{"formula": "Ir2In2B", "sg": "Immm, orthorhombic", "xc": "r²SCAN", "real part of the relative permittivity at 633 nm": -1.2, "ε2 at 633 nm": 7.9}
{"formula": "Ti7Al6", "sg": "R-3m", "xc": "r²SCAN", "real part of the relative permittivity at 633 nm": -4.4, "ε2 at 633 nm": 23}
{"formula": "Ca4RhPt", "sg": "C2/c, monoclinic", "xc": "r²SCAN", "real part of the relative permittivity at 633 nm": -4.3, "ε2 at 633 nm": 12}
{"formula": "CaAgGa6", "sg": "P4/mmm", "xc": "r²SCAN", "real part of the relative permittivity at 633 nm": -6.5, "ε2 at 633 nm": 23}
{"formula": "Sc6C2S", "sg": "P-31m, trigonal", "xc": "r²SCAN", "real part of the relative permittivity at 633 nm": 2.1, "ε2 at 633 nm": 7.4}
{"formula": "NbV2Ru3", "sg": "P4/mmm, tetragonal", "xc": "r²SCAN", "real part of the relative permittivity at 633 nm": 15, "ε2 at 633 nm": 44}
{"formula": "Sc4SiSe2S", "sg": "P2/m, monoclinic", "xc": "r²SCAN", "real part of the relative permittivity at 633 nm": 4.9, "ε2 at 633 nm": 9.1}
{"formula": "CaRh4As2", "sg": "P42/mnm, tetragonal", "xc": "r²SCAN", "real part of the relative permittivity at 633 nm": -8.0, "ε2 at 633 nm": 29}
{"formula": "Sr4LaY3Te8", "sg": "R-3m, rhombohedral", "xc": "r2SCAN+rVV10", "real part of the relative permittivity at 633 nm": 2.4, "ε2 at 633 nm": 1.9}
{"formula": "NbNi4Al3", "sg": "R-3m", "xc": "r²SCAN", "real part of the relative permittivity at 633 nm": 4.1, "ε2 at 633 nm": 18}
{"formula": "Nb2Rh4Zn3", "sg": "C2/m", "xc": "r²SCAN", "real part of the relative permittivity at 633 nm": 6.0, "ε2 at 633 nm": 29}
{"formula": "La2Bi2O7", "sg": "Fd-3m, cubic", "xc": "r²SCAN", "real part of the relative permittivity at 633 nm": 5.1, "ε2 at 633 nm": 0.04}
{"formula": "RuIr", "sg": "Pmmn, orthorhombic", "xc": "r²SCAN", "real part of the relative permittivity at 633 nm": 1.6, "ε2 at 633 nm": 40}
{"formula": "Cu5Ga", "sg": "P-62m, hexagonal", "xc": "r²SCAN", "real part of the relative permittivity at 633 nm": -19, "ε2 at 633 nm": 8.8}
{"formula": "VCoIr2", "sg": "P4/mmm", "xc": "r²SCAN", "real part of the relative permittivity at 633 nm": -4.8, "ε2 at 633 nm": 48}
{"formula": "W2Ru5Ir", "sg": "I4/mmm, tetragonal", "xc": "r²SCAN", "real part of the relative permittivity at 633 nm": -4.5, "ε2 at 633 nm": 41}
{"formula": "Y3Mg3ZnGa2", "sg": "P-62m", "xc": "r²SCAN", "real part of the relative permittivity at 633 nm": -1.8, "ε2 at 633 nm": 24}
{"formula": "Zr4Al2CN", "sg": "P-3m1, trigonal", "xc": "r²SCAN", "real part of the relative permittivity at 633 nm": 4.3, "ε2 at 633 nm": 17}
{"formula": "LaIr4Zn", "sg": "P-6m2, hexagonal", "xc": "r²SCAN", "real part of the relative permittivity at 633 nm": -5.4, "ε2 at 633 nm": 25}
{"formula": "Au7GaGe2", "sg": "Cmmm, orthorhombic", "xc": "r²SCAN", "real part of the relative permittivity at 633 nm": -8.0, "ε2 at 633 nm": 24}
{"formula": "ScRh2Ga", "sg": "Fm-3m, cubic", "xc": "r²SCAN", "real part of the relative permittivity at 633 nm": -1.7, "ε2 at 633 nm": 20}
{"formula": "MgPdSn2", "sg": "Cmcm", "xc": "r²SCAN", "real part of the relative permittivity at 633 nm": -8.6, "ε2 at 633 nm": 24}
{"formula": "Mg3CuSn", "sg": "Pmma, orthorhombic", "xc": "r²SCAN", "real part of the relative permittivity at 633 nm": -25, "ε2 at 633 nm": 25}
{"formula": "Rh5InAl4", "sg": "P4/mmm, tetragonal", "xc": "r²SCAN", "real part of the relative permittivity at 633 nm": -0.72, "ε2 at 633 nm": 15}
{"formula": "Sr2AgAu3", "sg": "Cm", "xc": "r²SCAN", "real part of the relative permittivity at 633 nm": 1.8, "ε2 at 633 nm": 15}
{"formula": "HfTaFe4", "sg": "F-43m, cubic", "xc": "r²SCAN", "real part of the relative permittivity at 633 nm": 1.8, "ε2 at 633 nm": 36}
{"formula": "Fr2MnI6", "sg": "Fm-3m", "xc": "r2SCAN+U+rVV10", "real part of the relative permittivity at 633 nm": 2.7, "ε2 at 633 nm": 0.36}
{"formula": "Sr2RhCu2", "sg": "Immm, orthorhombic", "xc": "r²SCAN", "real part of the relative permittivity at 633 nm": -2.6, "ε2 at 633 nm": 13}
{"formula": "Ni6Zn5Sn", "sg": "Cmmm, orthorhombic", "xc": "r²SCAN", "real part of the relative permittivity at 633 nm": -7.7, "ε2 at 633 nm": 13}
{"formula": "NiPdRhS4", "sg": "Imma, orthorhombic", "xc": "r²SCAN", "real part of the relative permittivity at 633 nm": 4.5, "ε2 at 633 nm": 16}
{"formula": "RhIrIn4", "sg": "P4/mmm", "xc": "r²SCAN", "real part of the relative permittivity at 633 nm": -1.0, "ε2 at 633 nm": 6.1}
{"formula": "Mg4Ag3Zn", "sg": "R-3m, rhombohedral", "xc": "r²SCAN", "real part of the relative permittivity at 633 nm": -31, "ε2 at 633 nm": 23}